Calculated properties

V₁₀Si₆N in No. 162; DFT (r2SCAN); convex hull distance ΔE_hull 0.0 meV/atom; cohesive energy (E_coh) 5.43 eV per atom; density of states at the Fermi energy 0.67 per eV per atom; unenhanced Sommerfeld coefficient γ 27.0 mJ/(mol K²); mass per unit volume 5.51 g/cm³
SrLaFe2O6 in P21/m; r2SCAN+U; convex hull distance ΔE_hull 7 meV/atom; density of states at the Fermi energy 0.13 per eV per atom; unenhanced Sommerfeld coefficient γ 3.0 mJ/(mol K²); mass per unit volume 6.11 g/cm³
La₂In₃Sn₃ in No. 47; DFT (r2SCAN); convex hull distance ΔE_hull 0.0 meV/atom; cohesive energy (E_coh) 3.70 eV per atom; density of states at the Fermi energy 0.49 per eV per atom; unenhanced Sommerfeld coefficient γ 9.36 mJ/(mol K²); mass per unit volume 7.42 g/cm³; formation energy per atom including spin-orbit coupling -0.601 eV per atom
SrCu₃Ag₂ in No. 191; DFT (r2SCAN); convex hull distance ΔE_hull 101 meV/atom; cohesive energy (E_coh) 3.25 eV per atom; density of states at the Fermi energy 0.39 per eV per atom; unenhanced Sommerfeld coefficient γ 5.52 mJ/(mol K²); mass per unit volume 7.57 g/cm³
CrFeRh₆ in No. 123; DFT (r2SCAN); convex hull distance ΔE_hull 11 meV/atom; cohesive energy (E_coh) 5.23 eV per atom; density of states at the Fermi energy 0.81 per eV per atom; unenhanced Sommerfeld coefficient γ 15.28 mJ/(mol K²); mass per unit volume 11.14 g/cm³
LaMg3Ru in P21/m; DFT (r2SCAN); convex hull distance ΔE_hull 34 meV/atom; cohesive energy (E_coh) 3.22 eV per atom; density of states at the Fermi energy 0.57 per eV per atom; unenhanced Sommerfeld coefficient γ 6.70 mJ/(mol K²); mass per unit volume 4.45 g/cm³
SrFeGa₃ in No. 221; DFT (r2SCAN); convex hull distance ΔE_hull 154 meV/atom; cohesive energy (E_coh) 3.28 eV per atom; density of states at the Fermi energy 0.45 per eV per atom; unenhanced Sommerfeld coefficient γ 5.35 mJ/(mol K²); mass per unit volume 5.81 g/cm³
CuNi3Se4 in P-4m2; DFT (r2SCAN); convex hull distance ΔE_hull 93 meV/atom; cohesive energy (E_coh) 3.72 eV per atom; density of states at the Fermi energy 0.82 per eV per atom; unenhanced Sommerfeld coefficient γ 15.52 mJ/(mol K²); mass per unit volume 6.05 g/cm³
WMnCo in No. 74; DFT (r2SCAN); convex hull distance ΔE_hull 188 meV/atom; cohesive energy (E_coh) 5.25 eV per atom; density of states at the Fermi energy 0.57 per eV per atom; unenhanced Sommerfeld coefficient γ 4.02 mJ/(mol K²); mass per unit volume 13.22 g/cm³; formation energy per atom including spin-orbit coupling 0.071 eV per atom
HfZrCSe in No. 164; DFT (r2SCAN); convex hull distance ΔE_hull 1 meV/atom; cohesive energy (E_coh) 6.90 eV per atom; density of states at the Fermi energy 0.17 per eV per atom; unenhanced Sommerfeld coefficient γ 1.60 mJ/(mol K²); mass per unit volume 9.26 g/cm³; formation energy per atom including spin-orbit coupling -1.347 eV per atom
ZrPt₈Al₂ in No. 71; DFT (r2SCAN); convex hull distance ΔE_hull 84 meV/atom; cohesive energy (E_coh) 6.14 eV per atom; density of states at the Fermi energy 0.52 per eV per atom; unenhanced Sommerfeld coefficient γ 13.6 mJ/(mol K²); mass per unit volume 16.33 g/cm³; formation energy per atom including spin-orbit coupling -0.801 eV per atom
Pd₂Ag₂Ga₇ in No. 12; DFT (r2SCAN); convex hull distance ΔE_hull 85 meV/atom; cohesive energy (E_coh) 3.25 eV per atom; density of states at the Fermi energy 0.27 per eV per atom; unenhanced Sommerfeld coefficient γ 7.0 mJ/(mol K²); mass per unit volume 8.39 g/cm³
Pd₂Ag₄Au₃ in No. 12; DFT (r2SCAN); convex hull distance ΔE_hull 0.0 meV/atom; cohesive energy (E_coh) 3.44 eV per atom; density of states at the Fermi energy 0.27 per eV per atom; unenhanced Sommerfeld coefficient γ 5.76 mJ/(mol K²); mass per unit volume 13.62 g/cm³; formation energy per atom including spin-orbit coupling -0.115 eV per atom
Ni₆Pt₂Ge in No. 12; DFT (r2SCAN); convex hull distance ΔE_hull 82 meV/atom; cohesive energy (E_coh) 4.89 eV per atom; density of states at the Fermi energy 0.90 per eV per atom; unenhanced Sommerfeld coefficient γ 18.99 mJ/(mol K²); mass per unit volume 12.52 g/cm³; formation energy per atom including spin-orbit coupling -0.089 eV per atom
V₃Cr₃As₂ in No. 155; DFT (r2SCAN); convex hull distance ΔE_hull 130 meV/atom; cohesive energy (E_coh) 4.03 eV per atom; density of states at the Fermi energy 0.58 per eV per atom; unenhanced Sommerfeld coefficient γ 10.88 mJ/(mol K²); mass per unit volume 7.70 g/cm³
SrMg₅Al₂ in No. 71; DFT (r2SCAN); convex hull distance ΔE_hull 34 meV/atom; cohesive energy (E_coh) 2.27 eV per atom; density of states at the Fermi energy 0.37 per eV per atom; unenhanced Sommerfeld coefficient γ 6.88 mJ/(mol K²); mass per unit volume 2.17 g/cm³
SrCaAu2Zn2 in P-3m1; DFT (r2SCAN); convex hull distance ΔE_hull 9 meV/atom; cohesive energy (E_coh) 2.91 eV per atom; density of states at the Fermi energy 0.52 per eV per atom; unenhanced Sommerfeld coefficient γ 7.44 mJ/(mol K²); mass per unit volume 7.72 g/cm³; formation energy per atom including spin-orbit coupling -0.644 eV per atom
Zn3MnCr8Te16 in R3m; r2SCAN+rVV10; convex hull distance ΔE_hull 0.0 meV/atom; cohesive energy (E_coh) 3.29 eV per atom; density of states at the Fermi energy 0.03 per eV per atom; unenhanced Sommerfeld coefficient γ 2.0 mJ/(mol K²); mass per unit volume 6.11 g/cm³; formation energy per atom including spin-orbit coupling -0.475 eV per atom
La₃MgZn₄ in No. 166; DFT (r2SCAN); convex hull distance ΔE_hull 53 meV/atom; cohesive energy (E_coh) 2.71 eV per atom; density of states at the Fermi energy 0.71 per eV per atom; unenhanced Sommerfeld coefficient γ 13.36 mJ/(mol K²); mass per unit volume 5.94 g/cm³
Ca₃CuSi₃ in No. 12; DFT (r2SCAN); convex hull distance ΔE_hull 5 meV/atom; cohesive energy (E_coh) 3.99 eV per atom; density of states at the Fermi energy 0.23 per eV per atom; unenhanced Sommerfeld coefficient γ 3.85 mJ/(mol K²); mass per unit volume 2.98 g/cm³
Fe₂Ni₃Rh in No. 65; DFT (r2SCAN); convex hull distance ΔE_hull 48 meV/atom; cohesive energy (E_coh) 4.91 eV per atom; density of states at the Fermi energy 0.62 per eV per atom; unenhanced Sommerfeld coefficient γ 8.76 mJ/(mol K²); mass per unit volume 9.26 g/cm³
Sm3Ir4Sn13 in Pm-3n; DFT (r2SCAN) (remark: 4f levels left out); convex hull distance ΔE_hull 0.0 meV/atom; density of states at the Fermi energy 0.34 per eV per atom; unenhanced Sommerfeld coefficient γ 16.0 mJ/(mol K²); mass per unit volume 9.97 g/cm³; formation energy per atom including spin-orbit coupling -0.509 eV per atom
TiTa₅Nb₄ in No. 12; DFT (r2SCAN); convex hull distance ΔE_hull 25 meV/atom; cohesive energy (E_coh) 7.00 eV per atom; density of states at the Fermi energy 1.42 per eV per atom; unenhanced Sommerfeld coefficient γ 33.4 mJ/(mol K²); mass per unit volume 12.26 g/cm³; formation energy per atom including spin-orbit coupling 0.016 eV per atom
Tb₃Ni₁₉B₁₀ in No. 12; DFT (r2SCAN); convex hull distance ΔE_hull 11 meV/atom; density of states at the Fermi energy 0.52 per eV per atom; unenhanced Sommerfeld coefficient γ 39.0 mJ/(mol K²); mass per unit volume 8.70 g/cm³